Computed values

| Compound | Symmetry | Method | Result | lab value |
|---|---|---|---|---|
| Ba2O5Re | Pnma | r2SCAN | shear modulus 43.4 GPa; Young's modulus of elasticity 111 GPa; Poisson's ratio 0.28; crystallographic density D_x 7.38 g/cm3; bulk modulus (K) 86.1 GPa; elastic anisotropy index Aᵁ 0.13 | - |
| AgAu4Mg3 | P4/mmm | r2SCAN | shear modulus 23.2 GPa; Young's modulus of elasticity 64.7 GPa; Poisson's ratio 0.39; crystallographic density D_x 11.5 g/cm3; bulk modulus (K) 99.4 GPa; elastic anisotropy index Aᵁ 12 | - |
| C5H9NO2PbS | P21 | r2SCAN+rVV10 | shear modulus 10.4 GPa; Young's modulus of elasticity 26.7 GPa; Poisson's ratio 0.28; crystallographic density D_x 3.20 g/cm3; bulk modulus (K) 20.5 GPa; elastic anisotropy index Aᵁ 0.55 | - |
| In4SnTe4 | Pa-3 | r2SCAN+rVV10 | shear modulus 12 GPa; Young's modulus of elasticity 30 GPa | - |
| HfPtSi | Pnma | r2SCAN | shear modulus 111 GPa; Young's modulus of elasticity 281 GPa | - |
| Au2BaZn2 | P4/nmm | r2SCAN | shear modulus 15.6 GPa; Young's modulus of elasticity 43.5 GPa; Poisson's ratio 0.39; crystallographic density D_x 9.69 g/cm3; bulk modulus (K) 65.2 GPa; elastic anisotropy index Aᵁ 2.1 | - |
| B2CaO6Th | R-3 | r2SCAN | shear modulus 43 GPa; Young's modulus of elasticity 113 GPa | - |
| hauerite (manganese disulfide) | Pa-3 | r2SCAN | shear modulus 39.2 GPa; Young's modulus of elasticity 98.1 GPa; Poisson's ratio 0.25; crystallographic density D_x 3.56 g/cm3; bulk modulus (K) 65.9 GPa; elastic anisotropy index Aᵁ 0.02 | density 3.463 g/cm³ (cubic), bulk modulus 76 GPa (hauerite, static compression) |
| aluminum monotelluride (AlTe) | P63/mmc | r2SCAN+rVV10 | shear modulus 15.7 GPa; Young's modulus of elasticity 39.0 GPa; Poisson's ratio 0.24; crystallographic density D_x 4.09 g/cm3; bulk modulus (K) 22.0 GPa; elastic anisotropy index Aᵁ 2.5 | - |
| BiNa3Se3 | Pnma | r2SCAN+rVV10 | shear modulus 10 GPa; Young's modulus of elasticity 26 GPa | - |
| Ni3Sb(PO4)4 | Pm | r2SCAN+U | shear modulus 52.3 GPa; Young's modulus of elasticity 124 GPa; Poisson's ratio 0.19; crystallographic density D_x 4.23 g/cm3; bulk modulus (K) 66.0 GPa; elastic anisotropy index Aᵁ 0.23 | - |
| SbSc2Te | R-3m | r2SCAN+rVV10 | shear modulus 41.6 GPa; Young's modulus of elasticity 104 GPa; Poisson's ratio 0.25; crystallographic density D_x 5.59 g/cm3; bulk modulus (K) 69.7 GPa; elastic anisotropy index Aᵁ 1.1 | - |
| Ca2Ga4Ir5 | Fmmm | r2SCAN | shear modulus 50.6 GPa; Young's modulus of elasticity 135 GPa; Poisson's ratio 0.33; crystallographic density D_x 10.9 g/cm3; bulk modulus (K) 133 GPa; elastic anisotropy index Aᵁ 0.22 | - |
| calcium zirconate (CaZrO3) | Cmcm | r2SCAN | shear modulus 71.3 GPa; Young's modulus of elasticity 184 GPa; Poisson's ratio 0.29; crystallographic density D_x 4.71 g/cm3; bulk modulus (K) 146 GPa; elastic anisotropy index Aᵁ 1.0 | CaZrO3 (Pnma): Young's modulus 180 GPa (ceramic), bulk modulus 154 GPa; CaZrO3 (perovskite type, Pnma): density 4.621 g/cm³ (X-ray cell volume) |
| Sc2Zr2CBi2 | I4/mmm | r2SCAN | shear modulus 33.3 GPa; Young's modulus of elasticity 88.1 GPa; Poisson's ratio 0.32; crystallographic density D_x 7.50 g/cm3; bulk modulus (K) 82.0 GPa; elastic anisotropy index Aᵁ 1.4 | - |
| Nb3S6Sb2 | P63/mcm | r2SCAN | shear modulus 28.7 GPa; Young's modulus of elasticity 76.0 GPa; Poisson's ratio 0.32; crystallographic density D_x 4.85 g/cm3; bulk modulus (K) 72.1 GPa; elastic anisotropy index Aᵁ 4.7 | - |
| IrMg13 | C2/m | r2SCAN | shear modulus 31.1 GPa; Young's modulus of elasticity 76.9 GPa; Poisson's ratio 0.24; crystallographic density D_x 2.87 g/cm3; bulk modulus (K) 48.5 GPa; elastic anisotropy index Aᵁ 0.37 | - |
| Ag3VSe2S2 | Cmm2 | r2SCAN+rVV10 | shear modulus 8.5 GPa; Young's modulus of elasticity 22.9 GPa; Poisson's ratio 0.35; crystallographic density D_x 4.60 g/cm3; bulk modulus (K) 25.2 GPa; elastic anisotropy index Aᵁ 2.3 | - |
| Mn4P4Ti3 | Immm | r2SCAN | shear modulus 94.1 GPa; Young's modulus of elasticity 227 GPa; Poisson's ratio 0.20; crystallographic density D_x 5.62 g/cm3; bulk modulus (K) 127 GPa; elastic anisotropy index Aᵁ 0.11 | - |
| α-Al2BaGe2 | - | r2SCAN | shear modulus 39 GPa; Young's modulus of elasticity 95 GPa | - |
| MgIn2GeN4 | I-42m | r2SCAN | shear modulus 69.7 GPa; Young's modulus of elasticity 181 GPa; Poisson's ratio 0.30; crystallographic density D_x 5.84 g/cm3; bulk modulus (K) 149 GPa; elastic anisotropy index Aᵁ 1.3 | - |
| B4MnTi3 | Pmmm | r2SCAN | shear modulus 183 GPa; Young's modulus of elasticity 430 GPa | - |
| AuGaSr | P-6m2 | r2SCAN | shear modulus 22.5 GPa; Young's modulus of elasticity 59.3 GPa; Poisson's ratio 0.32; crystallographic density D_x 7.82 g/cm3; bulk modulus (K) 48.1 GPa; elastic anisotropy index Aᵁ 0.63 | - |
| Ga2IrLi | Fm-3m | r2SCAN | shear modulus 42.6 GPa; Young's modulus of elasticity 116 GPa | - |